compound; space group; functional; colour CIELAB (L*); colour CIELAB (a*); colour CIELAB (b*); colour CIELAB (C*)
TaPdAu; Imm2; r2SCAN; 77; 1; 3; 3
MgPd6Au2; C2/m; r2SCAN; 83; 1; 4; 4
barium rhodium phosphide Ba2RhP; Amm2; r2SCAN+rVV10; 71; -2; -3; 3
intermetallic ScHf3; P6_3/mmc; r2SCAN; 79; -6; 0.00; 6
intermetallic CaScAg4; Cmmm; r2SCAN; 77; 0.00; 9; 9
intermetallic CaAg4Au4; I4/mmm; r2SCAN; 89; -2; 10; 11
tantalum indium carbide Ta3InC2; P6_3/mmc; r2SCAN; 81; -6; 1; 6
iron silicide Fe5Si; P-3m1; r2SCAN; 78; 5; 5; 7
intermetallic MgIrAgZn; F-43m; r2SCAN; 84; -1; 10; 10
intermetallic Ni2Zn3; R-3m; r2SCAN; 76; 3; 10; 10
Li2Sc2IrPdSn2; P-4m2; r2SCAN; 73; -2; 0.00; 2
erbium nickel germanide ErNiGe2; Cmcm; r2SCAN; 75; 1; 0.00; 1
lanthanum ruthenium iridium germanide La2RuIr3Ge4; P-4m2; r2SCAN; 76; -2; 5; 5
CaPtP; I41md; r2SCAN; 72; -7; 5; 8
calcium nickel arsenide Ca3Ni4As4; Immm; r2SCAN; 72; 3; 4; 5
La2BiNF; I-4m2; r2SCAN; 49; 3; -15; 16
intermetallic Mg5Pt4Zn4; I4/m; r2SCAN; 86; 2; 4; 5
lithium neodymium germanide Li4Nd3Ge4; Immm; r2SCAN; 72; 2; 0.00; 2
intermetallic YVFe4; F-43m; r2SCAN; 83; 1; 6; 6
MgBi2; P4/nmm; r2SCAN+rVV10; 83; 3; 4; 5
yttrium rhodium zinc boride Y2Rh5ZnB2; P4/mbm; r2SCAN; 76; 0.00; 3; 3
Rh2GeAs; Pmc21; r2SCAN; 77; -2; 4; 4
BaAu4Ga4; P42/nmc; r2SCAN; 85; -1; 2; 2
intermetallic Cu2Ag; I4/mmm; r2SCAN; 89; 2; 8; 8